First-principles data

1. tetragonal Pb2TiFeO6 (space group P4/mmm): PET-OMat-S (machine-learned potential) unit cell volume 124.0 Å³, number of atoms in the cell 10, volume per atom 12.40 Å³
2. Cd2GeI4Cl2 (space group P-3m1): r2SCAN+rVV10 conventional cell volume (Z = 1) 287.0 Å³, volume per atom 31.89 Å³
3. trigonal Sr3Hf2PbO9 (space group P-3m1): SevenNet-0 (machine-learned potential) unit cell volume 220.0 Å³, number of atoms in the cell 15
4. tetragonal MgIn2SnAs4 (space group I-42m): SCAN+rVV10 unit-cell volume (Z = 2) 443.4 Å³
5. In2Cr3O12 (space group Pbcn): DFT-r2SCAN unit cell volume 1107 Å³, number of formula units Z 4
6. trigonal Bi4GeTe7 (space group P-3m1): optB86b-vdW unit cell volume (Z = 1) 399.5 Å³
7. Cs3NiO2(O2)2 (space group P-1): r2SCAN+U cell volume V 454.6 Å³, number of atoms in the cell 20, volume per atom 22.73 Å³
8. trigonal Ta2CN2 (space group P-3m1): r2SCAN+rVV10 unit cell volume (5 atoms) 62.10 Å³, volume per atom 12.42 Å³
9. monoclinic MgCdHf2Pt3 (space group Pm): DFT-HSE06 volume of the conventional unit cell 262.8 Å³, number of atoms in the cell 14
10. tetragonal Pd5ZnAs (space group P4/mmm): DFT-r2SCAN cell volume V (Z = 1) 107.6 Å³, volume per atom 15.37 Å³
11. orthorhombic GdRuBeB3 (space group Cmmm): DFT-r2SCAN volume of the unit cell (Z = 4) 262.3 Å³, volume per atom 10.93 Å³
12. Nb6Fe7 mu phase: DFT-r2SCAN cell volume V (hexagonal axes) 564.9 Å³, number of formula units Z 3
13. tetragonal HfZrSi2O8 (space group I-4): DFT-PBEsol unit cell volume 233.2 Å³, number of atoms in the cell 24, volume per atom 9.717 Å³
14. cubic Cs3SO4H (space group P-43m): DFT-r2SCAN unit cell volume (9 atoms) 213.7 Å³
15. hexagonal WNi7 (space group P-6m2): SOGGA11 cell volume (Z = 1) 97.09 Å³, volume per atom 12.14 Å³
16. pyrite-type SiN2: DFT-r2SCAN conventional cell volume 87.48 Å³, number of atoms in the cell 12, volume per atom 7.290 Å³
17. rhombohedral Pb5Se2Te3 (space group R-3m): DFT-r2SCAN unit cell volume (hexagonal axes) 978.3 Å³, number of formula units Z 3
18. monoclinic Ca2HfTiO6 (space group P21/c): r2SCAN+U unit cell volume 239.0 Å³, number of formula units Z 2
19. K10MgSc8GeS20 (space group P2): DFT-HSE06 unit cell volume 914.0 Å³, number of formula units Z 1
20. tetragonal CoRh4Al5 (space group P4/m): DFT-PBEsol unit-cell volume 127.8 Å³, number of atoms in the cell 10
21. tetragonal Au6InSb (space group I4/mmm): DFT-r2SCAN unit cell volume (16 atoms) 308.7 Å³
22. tetragonal Ba2TaMoO6 (space group P4/mmm): DFT-HSE06 volume of the unit cell 137.0 Å³, number of atoms in the cell 10, volume per atom 13.70 Å³
23. PtSb2 (space group P-3m1): r2SCAN+D3(BJ) unit cell volume (3 atoms) 69.66 Å³
24. tetragonal Ru2Pt2NiAl5 (space group P4/mmm): MACE-MPA-0 (machine-learned potential) cell volume V 135.9 Å³, number of atoms in the cell 10